formula, space group, method, Cv (T = 50 K) [J/(mol K)], Cv (T = 100 K) [J/(mol K)], Cv (T = 200 K) [J/(mol K)], Cv (T = 298 K) [J/(mol K)], Cv (T = 600 K) [J/(mol K)], Cv (T = 1000 K) [J/(mol K)]
Ca5F22Zr3, P21212, r2SCAN, 93, 285, 531, 633, 717, 735
CsCl-type CaPd, Pm-3m, r2SCAN, 23.4, 38.2, 46.2, 48.2, 49.4, 49.8
GaO3Pr, Pnma, r2SCAN, 14.5, 41.5, 80.5, 99.5, 117.0, 122.0
AlHSiSr, P3m1, r2SCAN, 17.6, 39.6, 61.2, 72.4, 88.4, 94.8
BaFPZn, P4/nmm, r2SCAN, 28.4, 60.8, 86.0, 93.2, 98.0, 99.2
kotoite-type B2Cd3O6, -, r2SCAN, 42, 94, 155, 190, 240, 260
As4Ba4Hf, P42/nmc, r²SCAN+rVV10, 119.7, 181.8, 211.5, 218.7, 223.2, 224.1
F6FeIn, R-3, r²SCAN+U, 33.6, 84.0, 141.6, 167.2, 190.4, 196.0
B4DyW, Pbam, r2SCAN, 13.2, 35.4, 70.8, 97.8, 132.0, 142.8
Ba3Hf2O5S2, I4/mmm, r2SCAN, 68, 150, 230, 262, 288, 295
Mn2S4Ti, Cm, r2SCAN, 36.4, 93.8, 144.9, 159.6, 170.8, 172.9
S4SnZn2, I-42m, r2SCAN, 44.8, 92.4, 141.4, 157.5, 170.1, 172.9